1. orthorhombic NiSi2P3 (Imm2, No. 44): r2SCAN TCR at 300 K 0.39 % per K, specific electrical resistance at 77 K 5.1 μΩ-cm, resistivity of a 8 nm nanowire along the most favorable of the three axes at 300 K 34 μΩ-cm, current-weighted average electron MFP ⟨ℓ⟩ at 300 K 14 nm, Drude lifetime τ_D at T = 300 K 21 fs, electronic heat conductivity λ_e at 300 K by the Wiedemann–Franz–Lorenz law 21 W/m·K